r2SCAN+rVV10 predicts that Mg3O5Te in P2_1 has a volume of the conventional unit cell (Z = 8) of 885.6 Å³.

r²SCAN predicts that Ga5Ca4As in P3m1 has a unit cell volume (Z = 8) of 1836 Å³.

optB88-vdW gives YCaNa3Te4 in P-43m a volume of the unit cell (9 atoms) of 343.9 Å³.

MACE-MPA-0 (machine-learned potential) predicts that Ta3VC3Si in R3m has a volume of the unit cell (hexagonal axes, 24 atoms) of 289.4 Å³.

SevenNet-l3i5 (machine-learned potential) gives Al5P2As2Sb in R3m a unit cell volume (hexagonal axes, 30 atoms) of 705.4 Å³ and a volume per atom of 23.51 Å³.

GGA-PBEsol predicts that C54 TiSi2 in Fddd has a volume of the conventional unit cell (24 atoms) of 330.8 Å³.

r²SCAN predicts that Sc2Pr2BaO7 in P4_2/mnm has a unit-cell volume (Z = 4) of 692.6 Å³.

GGA-PBEsol gives In2PAs in Pmn21 a cell volume V of 213.8 Å³ and a number of formula units Z of 2.